Calculated properties

3C-SiC:VV⁰ (back atoms: Sn, Sn) | PBE (216 sites) | zero-field splitting D 944.3 MHz | Fermi contact hyperfine coupling a of ¹³C at C1 78.4 MHz | ¹³C anisotropic hyperfine parameter b (C1 site) 19.3 MHz
Ti2TaAgCd (Fmm2) | r2SCAN | volume 18.0 Å3/atom